Q: What does crystal optics for second-harmonic generation (r2SCAN+rVV10's bands, shifted to HSE06's gap) give for Li<sub>2</sub>ZnCl<sub>4</sub> (lithium tetrachlorozincate) in I-42m (wavelength: 2090)?
A: The birefringence value (Δn) at λ = 2090 nm is 0.010 and the min. phase-matched λ<sub>2ω</sub> is 701 nm.